Simulation summary

Crystal  Symmetry  Functional  Remark  Magnetic moment [μB/formula unit]
4H-PbI2  -  r2SCAN+rVV10  -  0.00
InGaI4  No. 52  r2SCAN+rVV10  -  0.00
SrLaCoH6  No. 216  DFT (r2SCAN)  another spin order may be lower  2.00
NaVBr3  No. 63  r2SCAN+rVV10  -  0.00
D03-ordered Fe3Al  -  optB88-vdW  -  5.89
NpHS  P-6m2  DFT (r2SCAN)  -  0.00
La3Bi2Te3  P4/nmm  DFT-PBEsol  -  0.00
Mn3As2O8  No. 2  DFT (r2SCAN)  not the ground state  15.00
Mn2ZrGe2  No. 139  r2SCAN+rVV10  -  4.91
Sc5S6  No. 12  r2SCAN+rVV10  -  0.00
Ba3Nb6Si4O26  No. 189  DFT (r2SCAN)  -  0.00
Ac3SbS3  No. 161  r2SCAN+rVV10  -  0.00
Pt2AlO2  No. 164  DFT (r2SCAN)  the magnetic order is undecided  1.01
Ni3Si2  Cmcm  DFT-PBEsol  -  0.00
BeTiO3  No. 161  DFT (r2SCAN)  -  0.00
HoIn3  No. 221  DFT (r2SCAN)  other calculations of this phase find no net moment  3.95
Li24V8O31(O2)  No. 8  DFT (r2SCAN)  -  0.00
RbCeMgCl6  No. 163  r2SCAN+U  -  1.00
Co2Ni2GePb  No. 99  DFT (LDA)  another spin order may be lower  1.06
FeNbSe2  No. 156  r2SCAN+rVV10  -  0.00
Mg(OH)2·H2O  No. 8  vdW-DF-cx  -  0.00
Li3CuZn2Te3Se  Cmc21  hybrid DFT (HSE06)  -  0.00
Ba4Ta2O9  No. 150  hybrid DFT (HSE06)  -  0.00
PdRu2Nb4Te12  No. 12  r2SCAN+rVV10  -  0.00
MgZr4N6  No. 2  DFT (r2SCAN)  -  0.00
CoAl  No. 166  DFT-PBEsol  another spin order may be lower  1.41
3C-BaRuO3  -  DFT-PBEsol  -  1.12
NbCr3C4  No. 47  DFT-PBE  another spin order may be lower  4.40
CrTaO4  No. 109  DFT (r2SCAN)  -  0.00
NaV2F5  No. 107  r2SCAN+U  -  0.00
Sr2ScGaO5  No. 46  r2SCAN+rVV10  -  0.00
WZn7Ge8As12P4  No. 1  DFT (r2SCAN)  -  0.00